| Crystal | Symmetry | Theory | Result |
|---|---|---|---|
| In4N3P | Pmm2 | r²SCAN | volume of the conventional unit cell (Z = 1) 142.1 Å³ |
| Br4CsKPb | I4mm, No. 107 | r2SCAN+rVV10 | volume of the conventional unit cell 587.4 Å³; number of formula units Z 2; volume per atom 41.96 Å³ |
| As2Ga2InP | P3m1, No. 156 | r²SCAN | volume of the conventional unit cell (Z = 2) 284.8 Å³; volume per atom 23.73 Å³ |
| ZrTiGe2Si2 | C2 | MACE-MPA-0 (machine-learned potential) | volume of the conventional unit cell 193.9 Å³; number of formula units Z 2; volume per atom 16.16 Å³ |
| PbS3Se2Zn4 | R3m, No. 160 | GGA-PBEsol | volume of the conventional unit cell (hexagonal axes, Z = 3) 686.6 Å³ |
| HfZr2SeSTe4 | Cm | r2SCAN+D3(BJ) | volume of the conventional unit cell (18 atoms) 519.9 Å³; volume per atom 28.88 Å³ |
| CoIr3Ni2Si3 | P3m1, No. 156 | GGA-PBE | volume of the conventional unit cell 130.5 Å³; number of atoms in the cell 9 |
| TiW | P4/nmm, No. 129 | PET-OMat-S (machine-learned potential) | volume of the conventional unit cell 66.06 Å³; number of formula units Z 2; volume per atom 16.51 Å³ |
| GaGe2V | R3m, No. 160 | GGA-PBEsol | volume of the conventional unit cell (hexagonal axes) 194.7 Å³; number of atoms in the cell 12 |
| Ge3H2Sr3 | C2/m, No. 12 | r2SCAN+rVV10 | volume of the conventional unit cell 760.6 Å³; number of formula units Z 4 |
| Au2Hf4NaRh3 | P4/mmm, No. 123 | r²SCAN | volume of the conventional unit cell 186.0 Å³; number of atoms in the cell 10 |
| Cs4HfI12Zr | R-3m, No. 166 | GGA-PBEsol | volume of the conventional unit cell (hexagonal axes) 2300 Å³; number of formula units Z 3 |
| WC | P4/nmm | GGA-PBEsol | volume of the conventional unit cell (4 atoms) 41.19 Å³ |
| normal spinel O4SnZn2 | - | GGA-PBE | volume of the conventional unit cell (Z = 8) 668.9 Å³ |
| AgRh2Y3 | P4/mmm, No. 123 | HSE | volume of the conventional unit cell (Z = 1) 128.0 Å³ |
| PtNi3Ge2 | P4mm | GGA-PBEsol | volume of the conventional unit cell 76.78 Å³; number of formula units Z 1; volume per atom 12.80 Å³ |
| BBe2Li3 | R-3m, No. 166 | r²SCAN | volume of the conventional unit cell (hexagonal axes) 550.4 Å³; number of atoms in the cell 36; volume per atom 15.29 Å³ |
| In4N7Y3 | C2/m, No. 12 | GGA-PBEsol | volume of the conventional unit cell (28 atoms) 372.5 Å³ |
| CrO6RuSr2 | R-3, No. 148 | GGA-PBE | volume of the conventional unit cell (hexagonal axes, 30 atoms) 356.4 Å³ |
| AsInSr | Pnma, No. 62 | r²SCAN | volume of the conventional unit cell 353.0 Å³; number of atoms in the cell 12; volume per atom 29.42 Å³ |
| calcite-type BCrO3 | - | GGA-PBEsol | volume of the conventional unit cell (hexagonal axes, Z = 6) 256.0 Å³ |
| CGaOSc | R-3m, No. 166 | HSE | volume of the conventional unit cell (hexagonal axes) 286.0 Å³; number of atoms in the cell 24; volume per atom 11.91 Å³ |
| Ba15Be4O12Te7 | R-3m, No. 166 | r²SCAN | volume of the conventional unit cell (hexagonal axes, 114 atoms) 3282 Å³ |
| γ-AlLiO2 | - | r²SCAN | volume of the conventional unit cell 166.2 Å³; number of formula units Z 4 |